1. (010)-oriented Gd3Ir surface (Pnma, #62), terminated by Gd over GdIr: r²SCAN atom-projected moment m of the Gd atoms closest to the surface 7.27 Bohr magnetons
2. PdGeF6 (R-3), (0001) surface, ending in half a plane of Pd over 3 F: r²SCAN atom-projected moment m of the Pd atoms closest to the surface 0.00 Bohr magnetons
3. (103)-oriented URh2Ge2 surface (I4/mmm, #139), terminated by Rh over Ge: r²SCAN atom-projected moment m of the U atoms closest to the surface 2.36 Bohr magnetons
4. (10-1)-oriented RbMnF4·H2O surface (C2/c, #15), terminated by H over HO: r2SCAN+U atom-projected moment m of the Mn atoms closest to the surface 3.25 Bohr magnetons
5. (001)-oriented paramontroseite VO2 surface, terminated by O over O and V: r²SCAN atom-projected moment m of the V atoms closest to the surface 0.72 Bohr magnetons